| Compound | Space group | System | Theory | Formation energy [eV per atom] | experiment |
|---|---|---|---|---|---|
| Zr₂AlSb₂ | Pmm2, no. 25 | NSP calculation | r²SCAN+rVV10 | -0.67 | - |
| Cd₂Be₃O₅ | I4̄m2, no. 119 | - | DFT (PBEsol) | -1.93 | - |
| Ca₄Ta₂O₉ | P3̄c1, no. 165 | - | r2SCAN meta-GGA | -3.33 | - |
| RbNaAl2Si2 | P4mm | - | r2SCAN meta-GGA | -0.12 | - |
| Mo₆PtGa | Pm3̄, no. 200 | - | DFT (PBEsol) | -0.17 | - |
| Cs₂NpF₈ | I4/mmm, no. 139 | - | r²SCAN+U | -3.14 | - |
| Al2O3 | C2/m | - | r2SCAN meta-GGA | -3.25 | Al2O3 (rhombohedral, R-3c): formation enthalpy -1675.7 kJ/mol (298 K) |
| Y2Sc2Tl2O | I4/mmm | - | r²SCAN+rVV10 | -1.36 | - |
| Sr₃Zn₂O₅ | C2, no. 5 | - | r2SCAN meta-GGA | -2.42 | - |
| Cu2AgP2 | I4/mmm | - | r²SCAN+rVV10 | 0.04 | - |
| Ir₃Rh₃Sn₂ | R3̄m, no. 166 | superlattice with 1/1 periodicity | DFT (PBEsol) | -0.10 | - |
| Sr₃Ag₂Al₇ | R3̄m, no. 166 | - | r2SCAN meta-GGA | -0.29 | - |